Computed values

formula, symmetry, method, remark, result
NH4P, P-1, PBE+D3, -, net magnetic moment 0.00 μB per formula unit
yttria (Y2O3), R-3c, HSE06, -, magnetic moment 0.00 μB/formula unit
Cr5B3 (chromium boride), I4/mcm, r²SCAN, -, total spin moment per formula unit 0.00 μB
HgO, P63mc, rev-vdW-DF2, -, total spin moment 0.00 μB/formula unit
Mo8BS16Cl3, R32, r²SCAN+rVV10, -, magnetic moment 0.00 μB per formula unit
lutetium chloride (LuCl3), C2/m, r²SCAN+rVV10, -, net magnetic moment 0.00 μB/formula unit
ScCo4In intermetallic, F-43m, r²SCAN, -, magnetic moment 6.45 μB/formula unit
Na2Au intermetallic, I4/mcm, r²SCAN, -, total spin moment 0.00 μB/formula unit
LaZnAsO, R-3m, r²SCAN, -, total spin moment 0.00 μB/formula unit
Bi4Cd2O7I2, P2_1, r²SCAN+D4, -, total spin moment per formula unit 0.00 μB
MoReCl7 (molybdenum rhenium chloride), Cmc2_1, r²SCAN+U+rVV10, -, total spin moment 0.00 μB/formula unit
ScNiH3 (scandium nickel hydride), Cmcm, r²SCAN, the magnetic order is undecided, magnetic moment per formula unit 0.70 μB
Ag2BeSiS4, Pc, r²SCAN, -, net magnetic moment 0.00 μB/formula unit
CaGeN2, P2_12_12_1, r²SCAN, -, magnetic moment per formula unit 0.00 μB
BiScS2 (bismuth scandium sulfide), P2_1/m, r²SCAN+rVV10, -, magnetic moment 0.00 μB/formula unit
Pb2CrWO6, Fm-3m, HSE06, another spin order may be lower, net magnetic moment per formula unit 2.0 μB
CaLa4Sb4Te, I4/mmm, r²SCAN, -, magnetic moment 0.00 μB/formula unit
Tl2CeP2S7, P2_1/c, revPBE+D3, D3 may have made this false; it relaxed far from the starting structure, total spin moment per formula unit 1.00 μB
Cu2GeTe3, Cc, r²SCAN, -, net magnetic moment 0.00 μB/formula unit
HfCuSiAs, P4/nmm, r²SCAN, -, total magnetic moment per formula unit 0.00 μB
NaCuTiSe3 (sodium copper titanium selenide), Cmcm, HSE06, -, magnetic moment per formula unit 0.00 μB
BaCoCu2O4 (barium cobalt copper oxide), P4/mmm, optB86b-vdW, another spin order may be lower, total spin moment per formula unit 1.75 μB
CaZrAl4 intermetallic, R-3m, r²SCAN, -, magnetic moment 0.00 μB/formula unit
Ca3Y4S8 (calcium yttrium sulfide), R-3m, r²SCAN, -, net magnetic moment per formula unit 0.00 μB